Simulation summary

According to PBEsol, SnSi2O6 in C222 has a cell volume V (18 atoms) of 292.7 Å³.
At the r2SCAN level, B1 SrS shows a cell volume V of 220.9 Å³ and a number of formula units Z of 4.
According to r2SCAN, Pt2AgZn in P4/mmm has a cell volume V of 60.64 Å³ and a number of formula units Z of 1.
According to r2SCAN+rVV10, RbTiTe2 in R-3m has a cell volume V (hexagonal axes, 12 atoms) of 374.6 Å³.
According to PBEsol, CsAsF6 in R-3 has a cell volume V (hexagonal axes) of 411.4 Å³, a number of formula units Z of 3 and a volume per atom of 17.14 Å³.
According to r2SCAN, LaU3As4 in Pm-3m has a cell volume V of 217.1 Å³ and a number of atoms in the cell of 8.
At the PBE+D3(BJ) level, TiPd4AlI2 in Imm2 shows a cell volume V (16 atoms) of 319.9 Å³.
According to PET-OMat-S (machine-learned potential), Ba3Bi2 in R-3 has a cell volume V (hexagonal axes) of 2148 Å³ and a number of formula units Z of 9.
At the MACE-MPA-0 (machine-learned potential) level, Mn2FePd3Ni3 in R32 (remark: not the ground state) shows a cell volume V (hexagonal axes) of 364.6 Å³ and a number of atoms in the cell of 27.
According to r2SCAN+rVV10, Rb8Ge3S8 in Cm has a cell volume V of 1201 Å³ and a number of formula units Z of 2.
According to r2SCAN+D3(BJ)-ATM, Ta5VC3 in P3m1 has a cell volume V (9 atoms) of 119.3 Å³.
At the r2SCAN level, CuBe in P213 shows a cell volume V (Z = 4) of 78.24 Å³.